First-principles data

With r²SCAN+U+rVV10 and r²SCAN+U, we obtain for O1-nickel dioxide an electron Fröhlich coupling constant of 0.264, an electron polaron stabilization energy of 22 meV, an electron effective mass including polaronic renormalisation of 0.89 m_0, a Fröhlich coupling constant α for holes of 0.476, a binding energy E_pol of a hole polaron of 40 meV and a polaron mass for holes of 2.7 m_0.
Calculations on trigonal Al2Ga2P3As (P3m1) with TASK yield a strong-absorption edge at α = 10 × 10⁴ cm⁻¹ of 3.637 eV, a R at 589 nm of 23.61 %, an index of refraction at 589 nm of 2.891, an imaginary refractive index (589 nm) of 0.000, an index of refraction at 193 nm of 2.296 and an imaginary refractive index (193 nm) of 2.996.
With DFT (r2SCAN), we obtain for CoGa3 on β-Ga2O3(100) an interfacial energy σ of 1.43 J/m2.
With r²SCAN+rVV10, we obtain for the (1 0 -1) face of monoclinic HgSn3SbP (P2_1/m) (Hg termination above Sn and SnSb) a surface energy γ of 0.45 J/m2.
With r²SCAN+rVV10, we obtain for hexagonal Ca2Sn3Bi3 (P-62m) a mean interband ε″ (800–2500 nm) of 22.
With DFT (r2SCAN), we obtain for Ag on the Cu site (11-fold site) in rhombohedral MgYSc2Cu4 (R-3m) (on 1 of 16 sublattice sites) a near-Fermi-level density of states (DOS, window half-width ≈ 0.4 eV) of 0.613 states/eV per atom.
With r²SCAN+SOC, we obtain for tetragonal Cr2Pd9Ag (P4/mmm) an orbital magnetic moment of chromium with spins along c of 0.021 μ_B and an orbital moment per Cr atom (M ∥ a) of 0.025 μ_B.
Calculations on orthorhombic Zr4Ru3Zn (Pmmm) with DFT (r2SCAN) yield an average Bader charge of Zr of 1.48 e, an average Bader charge of Ru of -1.67 e and an average Bader charge of Zn of -0.92 e.
With r²SCAN+rVV10, we obtain for orthorhombic AuSn2Sb2 (Pbam) a reflectance at 450 nm of 74 %, a reflectance at 550 nm of 74 %, a reflectance at 633 nm of 73 % and a reflectance at 650 nm of 73 %.
Calculations on rhombohedral InSnCl3 (R3c) with r²SCAN+rVV10 shifted to the HSE06 gap yield an ordinary-ray index of refraction at a wavelength of 589 nm of 2.24 and a refractive index along the c axis at 589 nm of 2.35.
With r²SCAN+rVV10, we obtain for a film of V3Sb(100) [Pm-3n] on V3Sn(100) [Pm-3n] a W_sep of 4.95 J/m2, a shortest nearest-neighbour distance across the interface of 2.46 Å and a ΔΦ (V3Sb relative to V3Sn) of -0.789 eV.
With DFT (r2SCAN), we obtain for hexagonal SrCu2Ge (P6_3/mmc) an unscreened intraband plasma energy of 4.87 eV, a minimum Drude plasma frequency over polarization directions of 3.20 eV, a lowest-energy plasmon of 12.19 eV, a plasmonic figure of merit −ε′/ε″ at 633 nm of 0.34, an absorptance averaged over the solar spectrum in the opaque limit of 45 % and a visible light transmission (VLT) through a 10 nm film of 40 %.
Calculations on monoclinic Ga2SSe2 (Cm) with DFT (PBEsol) (remark: without LO-TO splitting) yield a top zone-centre optical mode of 325 cm-1.
Calculations on tetragonal Y2Ni3SnGe4 (P-4m2) with vdW-DF-cx yield a theoretical band gap of 0.00 eV.
With r²SCAN+rVV10, we obtain for La3RhSe2 (I4/mmm) a rhodium electric field gradient (V_zz) of 21.0 ×10²¹ V/m², an asymmetry parameter η of the Rh EFG tensor of 0.00, a selenium electric field gradient (V_zz) of -2.60 ×10²¹ V/m² and an asymmetry parameter η of the Se EFG tensor of 0.00.
Calculations on orthorhombic LaCo2AsN (Cmcm) with DFT (r2SCAN) yield a shear elastic modulus of 75.7 GPa, a Young's modulus E of 192 GPa, a Poisson ratio of 0.27, a ρ_calc of 7.85 g/cm3, a bulk modulus of elasticity of 138 GPa and a universal anisotropic index of 0.31.
With v2-sregTM, we obtain for orthorhombic ordered Zr0.5Hf0.5N (Pmmn) (keeping the ZrTiN2 lattice) a near-Fermi-level density of states (DOS, window half-width ≈ 0.2 eV) of 0.284 states/eV per atom.
With r²SCAN+rVV10, we obtain for trigonal germanium monosulfide (P3m1) (evaluated at temperature T = 300 K) a median free path of the heat carriers of 27 nm, a median heat-carrier speed of 2.4 km/s and a thermal-conductivity-weighted median phonon lifetime of 10 ps.
With r²SCAN+rVV10, we obtain for monoclinic Cu2PuBr8 (C2/m) a layer exfoliation energy of 10.6 meV/Å^2, an E_exf per atom of 64 meV atom⁻¹ and a single-layer ionisation potential of 6.58 eV.
Calculations on cubic MnCuAu2 (Fm-3m) with DFT (r2SCAN) yield a Fermi-level DOS including spin-orbit effects of 0.31 per eV per atom.
Calculations on monoclinic Ba8CuSi16 (Pm) with DFT (r2SCAN) yield an average QTAIM atomic volume of Ba of 29.0 Å^3, an average QTAIM atomic volume of Cu of 19.7 Å^3 and an average QTAIM atomic volume of Si of 29.3 Å^3.
Calculations on trigonal CaZrRuO6 (P-31c) with DFT (r2SCAN) yield a B/G ratio of 2.18, a longitudinal speed of sound of 6.12 km/s, a transverse speed of sound of 3.27 km/s, an average elastic wave velocity v_m of 3.65 km/s, a θ_Debye of 460 K and a minimal lattice thermal conductivity (k_min) of 1.3 W/(m·K).
With DFT (r2SCAN), we obtain for rhombohedral WTi2Si2C5 (R3m) a unit-cell edge length a of 3.180 Å, a unit-cell edge length c of 41.00 Å, a ρ_calc of 5.492 g/cm3 and an average distance from each atom to its closest neighbor of 1.943 Å.
Calculations on tetragonal SmPdSb2 (P4/nmm) with DFT (r2SCAN) yield an optical absorption per unit volume of a small spherical particle in water between 400 and 700 nm of 20 μm²/μm³ and an optical absorption per unit volume of a small spherical particle in water between 700 and 1350 nm of 5.4 μm²/μm³.
With r²SCAN+D4, we obtain for InAlBP3 (P3m1) a theoretical smallest direct gap of 0.406 eV.
With DFT (r2SCAN), we obtain for TaC on O-terminated diamond(001) an interfacial energy σ of -0.94 J/m2.
Calculations on Ca2ScTaO6 (P21/c) with derived from the RPA on formation and cohesion (on r²SCAN's orbitals) yield a formation energy per oxygen atom in the random phase approximation of -5.81 eV.
Calculations on triclinic RbAuSeSO8 (P1) with DFT (PBEsol) yield a ΔE_f of -1.04 eV/atom.
With r²SCAN shifted to the HSE06 gap, we obtain for triclinic BaNbF6 (P-1) a theoretical absorption threshold measured from the band-gap energy of 1.43 eV, a direct absorption onset at α = 10 μm⁻¹ of 7.72 eV, an α_direct at λ = 589 nm of 0.00 per μm and an ideal solar cell efficiency for a 0.5 μm thick absorber with direct absorption only of 2.7 %.
Calculations on wurtzite mercury telluride (keeping the CdTe lattice) with DFT (PBEsol) yield an average distance from each atom to its closest neighbor of 2.810 Å and an avg. NN distance at the Hg site (4 neighbors) of 2.812 Å.
Calculations on IrSeI (C2/m) with hybrid DFT (HSE06) yield a theoretical E_g^dir of 1.68 eV, a theoretical energy gap including spin-orbit interaction of 1.54 eV and a theoretical direct band gap with SOC of 1.60 eV.
With HSE12s, we obtain for trigonal magnesium orthosilicate (P-3m1) (-2.25% axial strain in the [1-100] direction) a theoretical smallest direct gap of 7.133 eV and a median optical excitation energy of 14.90 eV. When unstrained Mg2SiO4 (forsterite, Pnma) is measured, the band gap is 8.8 eV (298 K, approximate value).